| crystal | space group | case | method | average Mössbauer isomer shift (IS) referenced to ruthenium metal [mm/s] |
|---|---|---|---|---|
| monoclinic Os3 Ru3 W2 | Pm | ruthenium-99 Mössbauer spectra | DFT (r2SCAN) | -0.01 |
| monoclinic Nb1 Ru2 Sb2 V1 | Pm | ruthenium-99 Mössbauer spectra | DFT (r2SCAN) | -0.19 |